Calculated properties

- Mg2NF (space group I41/amd), (001) surface, ending in Mg over NF: DFT-r2SCAN E_CBM − ESS (lowest unoccupied surface state) 0.32 eV, tensile surface stress τ averaged over in-plane directions 2.0 N/m